Sr2BN2I in P21/m, monoclinic, temperature: 600 K by r2SCAN meta-GGA -> lattice thermal conductivity 0.90 W/mK, lattice thermal conductivity without isotope scattering 0.90 W/mK, lattice thermal conductivity at a grain size of 100 nm 0.81 W/mK, lattice thermal diffusivity 0.58 mm²/s, CV 1.55 MJ/(m³ K)
MnHfO4 in P2/c, monoclinic, temperature: 300 K by r2SCAN+U -> κ_lat (a axis) 4.9 W/mK, phonon thermal conductivity along b 3.0 W/mK, lattice thermal conductivity along the c axis 4.7 W/mK
Cu2HgSiSeS3 in Cm, monoclinic, temperature: 300 K by r2SCAN meta-GGA -> κ_lat (a axis) 1.6 W/mK, phonon thermal conductivity along b 1.4 W/mK, lattice thermal conductivity along the c axis 1.1 W/mK
Sr3Ga2P4 in C2/c, monoclinic, temperature: 300 K by r2SCAN meta-GGA -> lattice thermal conductivity 2.3 W/mK, lattice thermal conductivity without isotope scattering 2.3 W/mK, lattice thermal conductivity at a grain size of 100 nm 1.5 W/mK, lattice thermal diffusivity 1.5 mm²/s, CV 1.54 MJ/(m³ K), anharmonic phonon linewidth as a percentage of phonon frequency (weighted by heat capacity) 1.7
BaSbF7 in P-1, triclinic, temperature: 300 K by r2SCAN meta-GGA -> κ_lat (a axis) 0.95 W/mK, phonon thermal conductivity along b 0.58 W/mK, lattice thermal conductivity along the c axis 0.62 W/mK
calcium thioaluminate in Pnma, orthorhombic, temperature: 600 K by r2SCAN meta-GGA -> lattice thermal conductivity 2.0 W/mK, lattice thermal conductivity without isotope scattering 2.1 W/mK, lattice thermal conductivity at a grain size of 100 nm 1.7 W/mK, lattice thermal diffusivity 1.1 mm²/s, CV 1.85 MJ/(m³ K), anharmonic phonon linewidth as a percentage of phonon frequency (weighted by heat capacity) 4.5
strontium orthogermanate in P21/c, monoclinic, temperature: 600 K by r2SCAN meta-GGA -> lattice thermal conductivity 1.3 W/mK, lattice thermal conductivity without isotope scattering 1.3 W/mK, lattice thermal conductivity at a grain size of 100 nm 1.2 W/mK, lattice thermal diffusivity 0.50 mm²/s, CV 2.60 MJ/(m³ K), anharmonic phonon linewidth as a percentage of phonon frequency (weighted by heat capacity) 7.6
SrAuScS3 in P21/m, monoclinic, temperature: 300 K by r2SCAN meta-GGA (remark: metallic, and in good metals electrons carry most of the heat; the lattice part leaves out scattering by electrons, so may be too high) -> lattice thermal conductivity 2.1 W/mK, lattice thermal conductivity without isotope scattering 2.1 W/mK, lattice thermal conductivity at a grain size of 100 nm 1.7 W/mK, lattice thermal diffusivity 1.2 mm²/s, CV 1.76 MJ/(m³ K), anharmonic phonon linewidth as a percentage of phonon frequency (weighted by heat capacity) 2.5
MgNiSnO4 in Imma, orthorhombic, temperature: 600 K by r2SCAN+U -> κ_lat (a axis) 11 W/mK, phonon thermal conductivity along b 13 W/mK, lattice thermal conductivity along the c axis 10 W/mK
Y2Pt2O7 in Fd-3m, cubic, temperature: 600 K by r2SCAN meta-GGA -> lattice thermal conductivity 9.4 W/mK, lattice thermal conductivity without isotope scattering 9.4 W/mK, lattice thermal conductivity at a grain size of 100 nm 5.2 W/mK, lattice thermal diffusivity 3.0 mm²/s, CV 3.18 MJ/(m³ K), anharmonic phonon linewidth as a percentage of phonon frequency (weighted by heat capacity) 2.9
TiSnO4 in I-4m2, tetragonal, temperature: 300 K by r2SCAN meta-GGA -> κ_lat (a axis) 11 W/mK, phonon thermal conductivity along b 11 W/mK, lattice thermal conductivity along the c axis 5.5 W/mK
MgZnMn2O6 in R3, at 300 K by r2SCAN+U -> lattice thermal conductivity 12 W/mK, lattice thermal conductivity without isotope scattering 12 W/mK, lattice thermal conductivity at a grain size of 100 nm 6.0 W/mK, lattice thermal diffusivity 3.8 mm²/s, CV 3.08 MJ/(m³ K), anharmonic phonon linewidth as a percentage of phonon frequency (weighted by heat capacity) 1.2
K2NaAlAs2 in Ibam, at 300 K by r2SCAN+rVV10 -> lattice thermal conductivity 2.4 W/mK, lattice thermal conductivity without isotope scattering 2.4 W/mK, lattice thermal conductivity at a grain size of 100 nm 1.9 W/mK, lattice thermal diffusivity 1.6 mm²/s, CV 1.47 MJ/(m³ K), anharmonic phonon linewidth as a percentage of phonon frequency (weighted by heat capacity) 1.5
BaNiTeO6 in P312, trigonal, temperature: 300 K by r2SCAN+U -> κ_lat (a axis) 11 W/mK, phonon thermal conductivity along b 11 W/mK, lattice thermal conductivity along the c axis 5.2 W/mK
CdCl2-type CoCl2 in R-3m, at 600 K by r2SCAN+U+rVV10 -> κ_lat (a axis) 3.8 W/mK, phonon thermal conductivity along b 3.8 W/mK, lattice thermal conductivity along the c axis 0.64 W/mK
Tb2Te4O11 in C2/c, at 600 K by r2SCAN meta-GGA -> lattice thermal conductivity 1.5 W/mK, lattice thermal conductivity without isotope scattering 1.5 W/mK, lattice thermal conductivity at a grain size of 100 nm 1.3 W/mK, lattice thermal diffusivity 0.57 mm²/s, CV 2.64 MJ/(m³ K), anharmonic phonon linewidth as a percentage of phonon frequency (weighted by heat capacity) 5.2
Cu3AsSe4 in I-42m, tetragonal, temperature: 300 K by r2SCAN meta-GGA -> lattice thermal conductivity 4.2 W/mK, lattice thermal conductivity without isotope scattering 4.2 W/mK, lattice thermal conductivity at a grain size of 100 nm 2.4 W/mK, lattice thermal diffusivity 2.3 mm²/s, CV 1.85 MJ/(m³ K), anharmonic phonon linewidth as a percentage of phonon frequency (weighted by heat capacity) 3.0 [lab value: thermal conductivity = 1.9 W/(m K) (300 K)]
WC-type molybdenum mononitride in P-6m2, hexagonal, temperature: 600 K by r2SCAN meta-GGA (remark: metallic, and in good metals electrons carry most of the heat; the lattice part leaves out scattering by electrons, so may be too high) -> κ_lat (a axis) 6.4 W/mK, phonon thermal conductivity along b 6.4 W/mK, lattice thermal conductivity along the c axis 9.3 W/mK
Cu2HgGeTe2Se2 in C2, monoclinic, temperature: 300 K by r2SCAN+rVV10 -> κ_lat (a axis) 1.7 W/mK, phonon thermal conductivity along b 1.9 W/mK, lattice thermal conductivity along the c axis 1.9 W/mK
rhombohedral antimony in R-3m, rhombohedral, temperature: 300 K by r2SCAN+rVV10 -> κ_lat (a axis) 7.1 W/mK, phonon thermal conductivity along b 7.1 W/mK, lattice thermal conductivity along the c axis 3.9 W/mK [lab value: thermal conductivity = 28.5 W/(m K) (single crystal, in the basal plane, 298 K), thermal conductivity = 24 W/(m K) (rhombohedral, single crystal, along c, 298 K)]
Na2Er2B2TeO10 in P21/c, monoclinic, temperature: 300 K by r2SCAN meta-GGA -> lattice thermal conductivity 3.5 W/mK, lattice thermal conductivity without isotope scattering 3.5 W/mK, lattice thermal conductivity at a grain size of 100 nm 2.5 W/mK, lattice thermal diffusivity 1.4 mm²/s, CV 2.46 MJ/(m³ K), anharmonic phonon linewidth as a percentage of phonon frequency (weighted by heat capacity) 2.4
chalcopyrite In0.5Ga0.5Sb, temperature: 300 K by r2SCAN+rVV10 -> lattice thermal conductivity 14 W/mK, lattice thermal conductivity without isotope scattering 14 W/mK, lattice thermal conductivity at a grain size of 100 nm 4.7 W/mK, lattice thermal diffusivity 11 mm²/s, CV 1.27 MJ/(m³ K), anharmonic phonon linewidth as a percentage of phonon frequency (weighted by heat capacity) 0.77 [lab value: In0.5Ga0.5Sb (alloy, F-43m): thermal conductivity = 0.053 W/(cm K), or 5.3 W/(m K) (polycrystal, 300 K)]
MgCoSnO4 in Imma, orthorhombic, temperature: 300 K by r2SCAN+U -> κ_lat (a axis) 21 W/mK, phonon thermal conductivity along b 25 W/mK, lattice thermal conductivity along the c axis 20 W/mK
zirconium diselenide in P21/m, monoclinic, temperature: 600 K by r2SCAN meta-GGA -> lattice thermal conductivity 2.6 W/mK, lattice thermal conductivity without isotope scattering 2.7 W/mK, lattice thermal conductivity at a grain size of 100 nm 2.0 W/mK, lattice thermal diffusivity 1.5 mm²/s, CV 1.73 MJ/(m³ K), anharmonic phonon linewidth as a percentage of phonon frequency (weighted by heat capacity) 2.7